Q: What does r2SCAN+U give for orthorhombic CrYGeO5 (Pbam, no. 55)?
A: The average volume per atom is 11.0 Å3/atom.